At the r2SCAN meta-GGA level, LaFe2Si (lanthanum iron silicide) [R-3m, No. 166] shows a cell volume V (hexagonal axes, 12 atoms) of 225.7 Å³.

At the PET-MAD-S 1.6 (machine-learned potential) level, Sn3Te (tin telluride) [P4/mmm, No. 123] shows a cell volume V of 120.5 Å³ and a number of formula units Z of 1.

According to PET-OMat-S (machine-learned potential), BaPbMo2O8 (barium lead molybdenum oxide) [I-4, No. 82] has a cell volume V (24 atoms) of 394.7 Å³ and a volume per atom of 16.45 Å³.

At the r2SCAN meta-GGA level, intermetallic ZrTi3Ag4 [P4mm, No. 99] shows a cell volume V (8 atoms) of 141.4 Å³.